Calculated properties

At the HSE06 hybrid DFT level, zinc-blende AlAs shows a calculated band gap E_g of 2.09 eV. In the lab, it shows a band gap of 2.16 eV (298 K). According to r2SCAN+rVV10, ScPSe2S2 (#2) has a layer thickness z_max − z_min from atomic coordinates of 5.29 angstrom, a layer-to-layer distance in the crystal of 6.86 angstrom and a minimum interlayer atom–atom distance of 3.64 angstrom. According to r2SCAN meta-GGA, a sheet of ZrSe3 (+1.2% biaxial strain in its plane) has an average nearest-neighbour interatomic distance of 2.544 angstrom, a thickness between the outermost atoms of 6.161 angstrom, a distance from zirconium to the closest atom in its first coordination shell of 2.744 angstrom and a maximum first-shell bond length around zirconium of 2.934 angstrom. At the HSE06 hybrid DFT level, CaMo2O7 (#4) shows a calculated minimum direct band gap of 5.12 eV and a bandgap calculated with spin–orbit coupling (SOC) of 5.08 eV. At the r2SCAN meta-GGA level, YAsP4 (P21/m) shows a number of 4d electrons per yttrium atom in filled states of 1.8, a band center ε_4d − E_VBM of occupied Y states of -2.49 eV, a number of 4s electrons per arsenic atom in filled states of 1.7, a band center ε_4s − E_VBM of occupied As states of -10.33 eV, a number of 4p electrons per arsenic atom in filled states of 3.5 and a band center ε_4p − E_VBM of occupied As states of -2.77 eV. At the WC level, ScZrTi2Bi2 (#107) shows a density of states within about 0.2 eV of the Fermi energy of 0.872 states/eV per atom. According to r2SCAN with HSE06 band edges, O on F's site in Li2HfF6 (P-31m) has a PL band width W(300 K) for electron capture by the 0 state of 0.89 eV. At the r2SCAN meta-GGA level, Y4AgAl3 (#123) shows an optical dielectric constant (real part, 633 nm) of -2.9 and an Im(ε) at 633 nm of 28. According to mBEEF, Zr3Pt3Ge2C (#119) has a formation energy per atom of -0.66 eV per atom. According to r2SCAN+rVV10, γ′-Cu3Al (100) on fcc Th (110) has an interfacial work of separation of 2.47 J/m^2, a shortest nearest-neighbor distance across the interface of 2.69 angstrom and a junction contact potential of 1.76 eV. According to r2SCAN meta-GGA, Ta3NbIn2C2 (P3m1) has a bandgap calculated with spin–orbit coupling (SOC) of 0.00 eV. According to r2SCAN meta-GGA, ScGaAl (#62) has a number of 3p electrons per aluminum atom in filled states of 2.2 and a mean energy of the filled aluminum 3p states measured from the Fermi level of -3.72 eV.